* MgF2(110) (P42/mnm)/Ag3AsSe3(11-20) (R3c) interface: r2SCAN+rVV10 work of separation W_sep 0.362 J/m^2, shortest interatomic distance across the interface 2.43 Å, interfacial dipole shift -0.0182 eV
* RbNdSe2(10-14) (R-3m)/Al2O3(11-23) (R-3c) interface: r2SCAN+rVV10 work of separation W_sep 1.39 J/m^2, shortest interatomic distance across the interface 2.36 Å, interfacial dipole shift -0.382 eV
* P2/c ScNbO4(11-1) on P21/c HfO2(11-1): r2SCAN+rVV10 work of separation W_sep 2.09 J/m^2, shortest interatomic distance across the interface 2.02 Å, interfacial dipole shift 0.20 eV
* CuMnAs(001) (P4/nmm)/CdS(100) (F-43m) interface: r2SCAN+rVV10 (remark: this method failed a lab check: work of separation) work of separation W_sep 2.17 J/m^2
* GeSb2Te4(0001) (R-3m)/Bi2O2Se(103) (I4/mmm) interface: r2SCAN+rVV10 work of separation W_sep 0.38 J/m^2, shortest interatomic distance across the interface 3.19 Å, interfacial dipole shift -0.01 eV
* GaSe(0001) (P63/mmc)/WS2(0001) (P63/mmc) interface: r2SCAN+rVV10 work of separation W_sep 0.263 J/m^2, shortest interatomic distance across the interface 3.51 Å, interfacial dipole shift -0.0356 eV
* Nb4O5(100) (P42/nmc)/Th3Sb4(110) (I-43d) interface: r2SCAN+rVV10 (remark: this method failed a lab check: work of separation) work of separation W_sep 2.68 J/m^2
* GeTe(110) (Fm-3m)/CaZrO3(001) (Pnma) interface: r2SCAN+rVV10 work of separation W_sep 0.92 J/m^2, shortest interatomic distance across the interface 1.92 Å